Crystal  Space group  Theory  Remark  Elastic bulk modulus [GPa]
Ti₂YO₅  Pmmn  r2SCAN+U  In frozen waves, with the same functional and other k-points, the mode nearest to the one at 781i cm⁻¹ lies at 708i, so that frequency is doubtful; In frozen waves, with the same functional and other k-points, the mode nearest to the one at 108i cm⁻¹ lies at 81i, so that frequency is doubtful; In frozen waves, with the same functional and other k-points, the mode nearest to the one at 69i cm⁻¹ lies at 81i, so that frequency is doubtful  103